Calculated properties

crystal, space group, method, net magnetic moment [μB per formula unit]
TeSe₅, "P1, triclinic", r²SCAN+rVV10, 0.00
NiGe₂ (nickel digermanide), "Cmce, orthorhombic", DFT-PBEsol, 0.00